First-principles data

Q: What does DFT-r2SCAN give for a (001)-oriented tetragonal Mg4NiPt3 surface (I4/mmm) (top layer a half-occupied layer of Pt, then 2 Mg)?
A: The outward displacement of the outermost Pt atoms relative to the slab centre is -0.23 angstrom.

Q: What does DFT-r2SCAN give for a (11-20)-oriented rhombohedral Y6WO12 surface (R-3) (top layer Y, then O)?
A: The outward displacement of the outermost Y atoms relative to the slab centre is -0.23 angstrom.

Task: estimate the DFT-r2SCAN result for a (01-12)-oriented rhombohedral Zr5Ga2C3 surface (R-3m) (top layer Ga, then Zr, Zr, C and ZrC).
Answer: outward displacement of the outermost Ga atoms relative to the slab centre -0.80 angstrom

Task: estimate the DFT-r2SCAN result for a (101)-oriented orthorhombic BaLaCuS3 surface (Pnma) (top layer S, then S).
Answer: outward displacement of the outermost S atoms relative to the slab centre -0.22 angstrom

Q: What does DFT-r2SCAN give for a (001)-oriented orthorhombic ytterbium orthochromite surface (Pnma) (top layer 2 O, then O)?
A: The outward displacement of the outermost O atoms relative to the slab centre is -0.18 angstrom.

Task: estimate the DFT-r2SCAN result for a (010)-oriented monoclinic La3SbO3 surface (C2/m) (top layer La3SbO3, then La3SbO3).
Answer: outward displacement of the outermost La atoms relative to the slab centre -0.13 angstrom and outward displacement of the outermost Sb atoms relative to the slab centre -0.03 angstrom

Task: estimate the DFT-r2SCAN result for a (001)-oriented monoclinic Zr4PSe5 surface (C2/m) (top layer a half-occupied layer of Se, then Se and Zr).
Answer: outward displacement of the outermost Se atoms relative to the slab centre -0.05 angstrom

Task: estimate the DFT-r2SCAN result for the (201) surface of SnNb5Se8 (C2/m) (ending in half a plane of Sn over Se).
Answer: outward displacement of the outermost Sn atoms relative to the slab centre -0.80 angstrom

Task: estimate the r²SCAN+U result for a (111)-oriented double perovskite Ba2NiMoO6 surface (top layer a half-occupied layer of Ni, then BaO3).
Answer: outward displacement of the outermost Ni atoms relative to the slab centre -0.54 angstrom

Q: What does DFT-r2SCAN give for the (100) surface of Nb3As (P42/n) (ending in Nb over As)?
A: The outward displacement of the outermost Nb atoms relative to the slab centre is -0.47 angstrom.

Task: estimate the DFT-r2SCAN result for the (010) surface of CaNb2O3(PO4)2 (C2/c) (ending in 2 O over 2 O).
Answer: outward displacement of the outermost O atoms relative to the slab centre -0.06 angstrom

Q: What does DFT-r2SCAN give for a (101)-oriented tetragonal SrAgSeF surface (P4/nmm) (top layer Se, then AgF)?
A: The outward displacement of the outermost Se atoms relative to the slab centre is 0.01 angstrom.

Task: estimate the DFT-r2SCAN result for a (010)-oriented orthorhombic Zr6ON2 surface (Pnnm) (top layer 3 Zr, then ON2).
Answer: outward displacement of the outermost Zr atoms relative to the slab centre -0.23 angstrom

Q: What does DFT-r2SCAN give for a (001)-oriented tetragonal Zr3Si surface (P42/n) (top layer Zr (out of ZrSi), then Si (out of ZrSi), Zr, Zr, Zr, Zr, ZrSi, ZrSi and Zr)?
A: The outward displacement of the outermost Zr atoms relative to the slab centre is -0.26 angstrom.

Task: estimate the DFT-r2SCAN result for the (110) surface of CaGe2O5 (P-1) (ending in 2 O over O).
Answer: outward displacement of the outermost O atoms relative to the slab centre -0.15 angstrom

Task: estimate the DFT-r2SCAN result for the (100) surface of TiPdSi (Pnma) (ending in Ti over Pd).
Answer: outward displacement of the outermost Ti atoms relative to the slab centre -0.34 angstrom

Task: estimate the DFT-r2SCAN result for a (10-10)-oriented hexagonal YZnAl surface (P63/mmc) (top layer ZnAl, then 2 Y).
Answer: outward displacement of the outermost Zn atoms relative to the slab centre 0.02 angstrom and outward displacement of the outermost Al atoms relative to the slab centre 0.07 angstrom

Q: What does DFT-r2SCAN give for a (001)-oriented orthorhombic SrPb surface (Cmcm) (top layer a half-occupied layer of SrPb, then SrPb)?
A: The outward displacement of the outermost Pb atoms relative to the slab centre is 0.04 angstrom and the outward displacement of the outermost Sr atoms relative to the slab centre is -0.10 angstrom.

Task: estimate the DFT-r2SCAN result for the (0001) surface of Mg3Au (P-3c1) (ending in 3 Mg over Mg).
Answer: outward displacement of the outermost Mg atoms relative to the slab centre -0.06 angstrom

Task: estimate the DFT-r2SCAN result for a (100)-oriented orthorhombic barium metagermanate surface (P212121) (top layer Ge, then Ba2O6).
Answer: outward displacement of the outermost Ge atoms relative to the slab centre -0.87 angstrom

Task: estimate the DFT-r2SCAN result for a (001)-oriented orthorhombic TaFeGe surface (Pnma) (top layer Fe, then Ge).
Answer: outward displacement of the outermost Fe atoms relative to the slab centre -0.16 angstrom

Task: estimate the DFT-r2SCAN result for the (100) surface of Ba(OH)Br (Pnma) (ending in H over Ba).
Answer: outward displacement of the outermost H atoms relative to the slab centre -0.43 angstrom